* Au5In in P4/mmm, no. 123: AM05 (remark: doubtful: it includes the strain energy of another functional's geometry) energy relative to the R32 structure 38.79 meV/atom